1. Ag2AlAsS4 in P1, neutral sulfur vacancy (VS) (site 2 of 4), 32-atom cell, from the pure elements: DFT-PBEsol defect formation energy 1.5 eV
2. Sc3ZrO in Cm, neutral Zr vacancy (12-fold site), 30-atom cell, from the pure elements: DFT (LDA) (remark: doubtful: it includes the strain energy of another functional's geometry) defect formation energy 2.2 eV
3. AsP5, neutral phosphorus vacancy (VP) (site 4 of 5) in a sheet, 30-atom cell, As-rich: BEEF-vdW defect formation energy 1.6 eV
4. ZrTe, neutral zirconium-on-tellurium antisite (ZrTe) in a sheet, 36-atom cell, Zr-rich: DFT (r2SCAN) defect formation energy 1.6 eV
5. VW in Fd-3m, neutral carbon at an interstitial site (C_i), 32-atom cell, V-rich: r²SCAN+SOC (remark: doubtful: it includes the strain energy of another functional's geometry) defect formation energy 0.2 eV
6. MgSc2S4 in Fd-3m, neutral sulfur vacancy (VS), S-rich: DFT (r2SCAN) defect formation energy 4.7 eV
7. Mg5In in Cmmm, neutral magnesium-on-indium antisite (MgIn), 36-atom cell, In-rich: DFT (LDA) (remark: doubtful: it includes the strain energy of another functional's geometry) defect formation energy 0.5 eV
8. WSeS in P-6m2, neutral sulfur vacancy (VS), S-rich: r²SCAN+rVV10 defect formation energy 3.6 eV
9. Ti2Si2MoC5 in R3m, neutral C vacancy (next to 1 Mo and 3 Si), 40-atom cell, from the pure elements: SevenNet-0 (machine-learned potential) defect formation energy 0.8 eV
10. LiBaF3 in Pm-3m, neutral lithium vacancy (VLi), Li-rich: DFT (r2SCAN) defect formation energy 7.4 eV
11. V4AuC2S in P-6m2, neutral sulfur vacancy (Vac_S), 32-atom cell, from the pure elements: DFT-PBEsol defect formation energy 2.1 eV
12. Hf4ZnN2 in P2_1/m, neutral hafnium vacancy (VHf) (3-fold site), 28-atom cell, from the pure elements: MACE-MPA-0 (machine-learned potential) defect formation energy 2.5 eV
13. rock-salt SrO, neutral strontium vacancy (VSr), Sr-rich: DFT (r2SCAN) defect formation energy 8.2 eV
14. Ag2SnSe3 in Cmc2_1, neutral silver vacancy (VAg), Ag-rich: DFT (r2SCAN) defect formation energy 0.7 eV
15. Nb2CrFe3 in R-3m, neutral chromium-on-niobium antisite (CrNb), 24-atom cell, from the pure elements: PET-OMat-S (machine-learned potential) defect formation energy 0.8 eV
16. WSTe in P-6m2, neutral H interstitial, 24-atom cell, from the pure elements: DFT (LDA) (remark: doubtful: it includes the strain energy of another functional's geometry) defect formation energy 0.0 eV